Calculated properties

Q: What does PBE+D3(BJ) give for MgLiSn [F-43m]?
A: The unit cell volume (Z = 4) is 259.0 Å³.

Q: What does r²SCAN+U+rVV10 give for geminite (CuHAsO₄·H₂O)?
A: The volume of the unit cell (Z = 8) is 788.0 Å³.

Q: What does LDA give for In₂GeTe₄ [C2/m]?
A: The unit cell volume (14 atoms) is 404.1 Å³ and the volume per atom is 28.87 Å³.

Task: estimate the r²SCAN+rVV10 result for Mn₂Ca₃O₅ [Immm].
Answer: volume of the unit cell (20 atoms) 244.9 Å³ and volume per atom 12.25 Å³